Computed values

## tetragonal SnPt5P (space group P4/mmm)
MACE-MPA-0 (machine-learned potential) results
cell volume (Z = 1): 113.7 Å³

## monoclinic NbTiS4 (space group P2/m)
r2SCAN+D3(BJ) results
cell volume (Z = 1): 114.5 Å³

## MoP (space group Pnma)
PET-MAD-S 1.6 (machine-learned potential) results
cell volume (8 atoms): 115.9 Å³
volume per atom: 14.49 Å³

## triclinic C13H17BO3 (space group P-1)
r2SCAN+rVV10 results
cell volume (68 atoms): 609.3 Å³

## monoclinic VRb2TeSe2 (space group C2/m)
r2SCAN+rVV10 results
cell volume (Z = 4): 843.4 Å³

## Rb2AgTaSe4 (space group Fddd)
r2SCAN+rVV10 results
cell volume (Z = 8): 2028 Å³

## orthorhombic Hf2Sc3N3O4 (space group Immm)
SevenNet-l3i5 (machine-learned potential) results
cell volume: 316.0 Å³
number of formula units Z: 2

## rhombohedral RuSrBa2O6 (space group R-3)
HISS results
remark: not the ground state
cell volume (hexagonal axes): 457.5 Å³
number of formula units Z: 3

## cubic RuZrSr2O6 (space group Fm-3m)
r2SCAN+rVV10 results
cell volume (40 atoms): 521.2 Å³

## BeZnS2 (space group P3m1)
rSCAN results
cell volume (4 atoms): 67.78 Å³

## rhombohedral W3ZrC4 (space group R-3m)
SevenNet-l3i5 (machine-learned potential) results
cell volume (hexagonal axes, 24 atoms): 265.6 Å³
volume per atom: 11.07 Å³

## orthorhombic Hg3Pt3La2 (space group Amm2)
PET-OMAD-S (machine-learned potential) results
cell volume (16 atoms): 353.1 Å³
volume per atom: 22.07 Å³

## orthorhombic InCo6Fe5 (space group Immm)
r²SCAN results
cell volume (Z = 2): 288.7 Å³
volume per atom: 12.03 Å³

## Mg3SSeTe (space group Imm2)
r2SCAN+SOC results
cell volume (12 atoms): 327.1 Å³
volume per atom: 27.25 Å³

## tetragonal SnZnP2 (space group P-4m2)
r²SCAN results
cell volume (4 atoms): 90.28 Å³

## Pb2SSe (space group R-3m)
SCAN+rVV10 results
cell volume (hexagonal axes): 329.4 Å³
number of formula units Z: 3